r²SCAN predicts that Ag5As12InO48Pb3Zn8 in C2 has a conventional cell volume (154 atoms) of 1996 Å³ and a volume per atom of 12.96 Å³.

SevenNet-0 (machine-learned potential) predicts that Au3PbSr in P4/nmm has a conventional cell volume of 259.8 Å³ and a number of formula units Z of 2.

revPBE predicts that cubic O3PbZr in Pm-3m has a conventional cell volume (Z = 1) of 74.09 Å³.

HSE predicts that CrOsRu4Ta6 in Immm has a conventional cell volume of 370.1 Å³, a number of formula units Z of 2 and a volume per atom of 15.42 Å³.

r²SCAN predicts that CrH6NaRb2 in Fm-3m has a conventional cell volume (40 atoms) of 583.6 Å³.

GGA-PBEsol predicts that LaLi2NaP2 in P-3m1 has a conventional cell volume of 112.6 Å³, a number of atoms in the cell of 6 and a volume per atom of 18.76 Å³.

r2SCAN+rVV10 gives KNa2RhBr6 in R3 a conventional cell volume (hexagonal axes, Z = 3) of 873.3 Å³.

r2SCAN+rVV10 gives Bi2Cl7Li in P-1 a conventional cell volume of 557.8 Å³ and a number of formula units Z of 2.

rev-vdW-DF2 gives Al2AsO6Sb in R3 a conventional cell volume (hexagonal axes, Z = 3) of 403.2 Å³.

PET-OMat-S (machine-learned potential) gives SrZrGa2Pb2 in Amm2 a conventional cell volume (Z = 2) of 327.4 Å³.

SG4 gives In2La3 in Immm a conventional cell volume of 305.4 Å³ and a number of atoms in the cell of 10.

GGA-PBE predicts that Ge6S5Se in C2/m has a conventional cell volume of 490.0 Å³ and a number of formula units Z of 2.

r²SCAN predicts that Cs4H4TeSSe2 in Cm has a conventional cell volume of 844.5 Å³ and a number of formula units Z of 2.

SevenNet-0 (machine-learned potential) gives Ba3Ge3Pb2SbSr3 in C2 a conventional cell volume (Z = 2) of 867.7 Å³.

GGA-PBEsol gives SScSe in P-1 a conventional cell volume (Z = 2) of 122.5 Å³.

HSE predicts that In3AlP4 in R3m has a conventional cell volume (hexagonal axes) of 583.9 Å³ and a number of formula units Z of 3.